- C2TaV (P-6, hexagonal): PET-MAD-S 1.6 (machine-learned potential) volume of the unit cell 130.6 Å³, number of formula units Z 3